Computed values

According to r2SCAN, intermetallic Ca3Pt2Bi3 (Cmcm, no. 63) has a total spin moment per formula unit of 0.00 μB.
According to r2SCAN, intermetallic La4Pb3 (I-43d, no. 220) has a total spin moment per formula unit of 0.00 μB.
According to r2SCAN+rVV10, Bi1 H2 Li1 O4 (P21/c, no. 14) has a total spin moment per formula unit of 0.00 μB.
At the r2SCAN level, Hf2V2O9 (Cmce) shows a total spin moment per formula unit of 0.00 μB.
At the r2SCAN+rVV10 level, Sb10 Se3 (R-3m, no. 166) shows a total spin moment per formula unit of 0.00 μB.
According to r2SCAN+D4, CH4O2Se (P21) has a total spin moment per formula unit of 0.00 μB.
At the r2SCAN level, CaPbBi2Te5 (calcium lead bismuth telluride) (P3m1, no. 156) shows a total spin moment per formula unit of 0.00 μB.
At the r2SCAN+SOC level, Co3Ni (Pm-3m) shows a total spin moment per formula unit of 6.22 μB.